* Ge4Te3I2 (Cm, No. 8): optB88-vdW volume of the conventional unit cell (18 atoms) 557.8 Å³